Calculated properties

1. La3O6Pd [R-3], T = 600 K: r2SCAN lattice thermal conductivity (a) 2.9 W/(m K), lattice thermal conductivity (b) 2.9 W/(m K), lattice thermal conductivity (c) 2.2 W/(m K)
2. (010)-oriented CrF8In2Ti surface [P-1], terminated by half a plane of In over 2 F: r2SCAN+U+rVV10 tensile surface stress averaged over directions 0.3 N/m